DFT results

When Va_Ni^{0} in Ni13FeO14 [No. 2] is calculated with r2SCAN+U, the change of the net moment by a vacancy is 0.00 μB.

We ran r2SCAN + spin-orbit coupling on hole transport in TbSF [No. 129] and found that its Seebeck coefficient at 600 K (doping 1e+18 per cm³) is 618 μV/K, its Seebeck coefficient at 600 K (doping 1e+19 per cm³) is 421 μV/K, its Seebeck coefficient at 600 K (doping 1e+20 per cm³) is 236 μV/K and its Seebeck coefficient at 600 K (doping 1e+21 per cm³) is 109 μV/K.

We ran r2SCAN+rVV10 on Fr2NaSb [P63/mmc] and found that its field gradient Vzz (Sb) is -0.43 ×10²¹ V/m², its field gradient's asymmetry (Sb) is 0.00, its quadrupole coupling size (Sb) is 5.62 MHz and its highest NQR line (Sb) is 1.69 MHz.

We ran DFT-r2SCAN on Mg3PtAg2 [No. 164] and found that its permittivity at 633 nm (ε1) is -14 and its permittivity at 633 nm (ε2) is 11.

When CaZn2Sn2 [C2/m] is calculated with DFT-r2SCAN, the absorption of a small sphere in water (400 to 700 nm) is 8.9 μm²/μm³ and the absorption of a small sphere in water (700 to 1350 nm) is 2.2 μm²/μm³.

When the La3ScO6 (21-34) surface [No. 148] (terminated by LaO over LaO and O, from the bulk band edges) is calculated with DFT-HSE06, the surface ionization energy is 5.38 eV.

We ran HSE12+SOC on KAgZrF6 [No. 149] and found that its calculated band gap is 5.96 eV.

When monoclinic HfO2(11-1) grown on monoclinic YTaO4(11-1) is calculated with r2SCAN+rVV10 with HSE06 band edges, the valence offset (film less substrate) is 0.57 eV and the conduction offset (film less substrate) is 0.60 eV.

When SrMgTiPt2 [No. 119] is calculated with DFT-r2SCAN, the wavelength (dip in reflectance) is 400 nm and the reflectance (dip in reflectance) is 35 %.

We ran DFT-r2SCAN on Ce4Pd10In21 [No. 12] and found that its mean Bader basin volume (Ce) is 22.2 Å³, its mean Bader basin volume (Pd) is 21.5 Å³ and its mean Bader basin volume (In) is 21.5 Å³.

We ran DFT-r2SCAN on Y2Cu7Al [No. 115] and found that its width of hyperbolic range is 0.00 eV and its mean interband ε2 from 800 to 2500 nm is 44.

We ran DFT-HSE06 on Zr4AuGa [No. 97] and found that its volume is 20.7 Å³ per atom.

We ran DFT-HSE06 on MgZnTeSe [R3m] and found that its calculated least direct gap is 2.48 eV.

We ran r2SCAN+rVV10 on Cs2NaRhI6 [No. 225] and found that its field gradient Vzz (Cs) is 0.00 ×10²¹ V/m², its field gradient Vzz (Na) is 0.00 ×10²¹ V/m², its field gradient Vzz (Rh) is 0.00 ×10²¹ V/m², its field gradient Vzz (I) is 60.3 ×10²¹ V/m², its field gradient's asymmetry (I) is 0.00 and its quadrupole coupling size (I) is 1003 MHz.

We ran DFT-r2SCAN on CaTiIr [P4/nmm] and found that its density is 7.005 g/cm³, its mean distance to the nearest neighbour is 2.770 Å, its lattice constant a is 4.274 Å, its lattice constant c is 7.273 Å and its mean distance from the Ti site to its 4 nearest neighbours is 2.522 Å.

We ran r2SCAN+D4 on BiZr4Te3 [Pmmn] and found that its shear modulus is 32 GPa and its Young's modulus is 78 GPa.

We ran r2SCAN + spin-orbit coupling on Ge2SeS [No. 160] (remark: The undoped crystal's own electrons and holes change the coefficient by 10 μV/K or more up to 10¹⁹ per cm³ at 600 K and up to 10²⁰ at 900 K, and the second set's often at heavier doping and lower temperature too. Those values, of which some even have their sign reversed, hang on the gap, and on giving electrons and holes the same relaxation time. r2SCAN usually makes a gap too narrow. HSE06 gives these bands a gap of 0.64 eV) and found that its undoped carriers of each sign (300 K) is 1.7e+16 per cm³, its undoped carriers of each sign (600 K) is 1.9e+18 per cm³ and its undoped carriers of each sign (900 K) is 1.2e+19 per cm³.

We ran DFT-r2SCAN on MgCu4In [No. 216] and found that its permittivity at 633 nm (ε1) is -1.4 and its permittivity at 633 nm (ε2) is 31.

When a nearest-neighbor Sc_Hf–Mg_Hf pair in HfZrO4 [No. 7] (an ordered alloy) is calculated with DFT-r2SCAN (remark: the host may rearrange around Mg_Hf–Sc_Hf(0); the host may rearrange around Mg_Hf(+1); a lower state of Mg_Hf(+1) may be missing), the binding energy (positive if they attract) (Mg_Hf(+1) + Sc_Hf(-1) → Mg_Hf–Sc_Hf(0)) is 1.01 eV.

When Li2AgBiF6 [No. 146] is calculated with r2SCAN+D3(BJ) (remark: doubtful: it includes the strain energy of another functional's geometry), the formation energy is -2.57 eV per atom.

When trigonal GeO2(10-10) grown on rhombohedral InF3(01-12) is calculated with r2SCAN+rVV10 with HSE06 band edges, the valence offset (film less substrate) is 1.61 eV and the conduction offset (film less substrate) is 0.61 eV.

When FeAl2O4 [No. 1] is calculated with DFT-HSE06, the calculated band gap is 3.03 eV.

We ran DFT-r2SCAN on SnTaO3 [No. 5] (at 300 K) and found that its lattice thermal conductivity (a) is 3.9 W/(m K), its lattice thermal conductivity (b) is 4.0 W/(m K) and its lattice thermal conductivity (c) is 2.2 W/(m K).

We ran r2SCAN+rVV10 on RbAuTe [No. 194] and found that its elastic constant (C11) is 87.1 GPa, its elastic constant (C12) is 47.0 GPa, its elastic constant (C13) is 13.6 GPa, its elastic constant (C33) is 33.2 GPa and its elastic constant (C44) is 14.3 GPa.